Calculated properties

formula	space group	method	remark	result
S<sub>2</sub>Se<sub>2</sub>Te<sub>3</sub>Y<sub>4</sub>	C2/m	r2SCAN+rVV10	-	net moment per formula unit 0.00 μB
Mn-Cu-In-Sn compound Mn<sub>2</sub>Cu<sub>4</sub>InSn	P4/mmm	DFT (r2SCAN)	-	magnetic moment 8.09 μB/formula unit
Mn-Al compound Mn<sub>3</sub>Al<sub>2</sub>	R3	DFT (r2SCAN)	-	magnetic moment 0.00 μB/formula unit
Al<sub>2</sub>CoIr<sub>2</sub>MoTi<sub>2</sub>	P-4m2	DFT (PBEsol)	-	total spin moment 0.30 μB/formula unit
magnesium cadmium beryllium sulfide (Mg<sub>2</sub>CdBeS<sub>4</sub>)	Pmn2<sub>1</sub>	r2SCAN+rVV10	-	total spin moment 0.00 μB/formula unit
TiIrAl2	I4/mmm	r2SCAN+rVV10	another spin order may be lower	net magnetic moment 1.35 μB per formula unit
niobium gallium carbide (Nb<sub>6</sub>GaC<sub>4</sub>)	Cmcm	DFT (r2SCAN)	-	net moment 0.00 μB/formula unit
Y-Co-Al compound YCoAl	Pnma	DFT (r2SCAN)	-	net magnetic moment 0.00 μB per formula unit
TlPbCuAs2S5	P-1	r2SCAN+rVV10	-	magnetic moment 0.00 μB per formula unit
rubidium diuranate	C2/m	DFT (r2SCAN)	-	net magnetic moment 0.00 μB/formula unit
Nb-Mo compound NbMo<sub>5</sub>	P-3m1	DFT (r2SCAN)	-	magnetic moment per formula unit 0.00 μB
dibarium titanate	I4/mmm	r2SCAN+rVV10	-	net magnetic moment 0.00 μB/formula unit